Simulation summary

compound  space group  functional  remark  net magnetic moment [μB per formula unit]
cubic LaO3Ti  #221  r2SCAN  -  0.31
CrF4Rb2  #139  r²SCAN+U  -  0.00
CrSiTe3  #148  r²SCAN+D3(BJ)  -  3.0
Fe4PbSi3  #146  LDA  another spin order may be lower  3.65
2H-CrS2  #194  r²SCAN+rVV10  -  0.00
CoRu  #166  PBE  not the ground state; doubtful  0.81
Np2Rh2Zn  #127  optPBE-vdW  another spin order may be lower  7.18
ILaTe  #62  r²SCAN+D4  -  0.00
CuLi2Se4Ta  #28  r²SCAN+rVV10  -  0.00
Cr2Cs6O7  #14  HSE06  -  0.00
Co2Fe3Mn  #164  PBE  -  12.27
BeNiW  #62  r2SCAN  -  0.00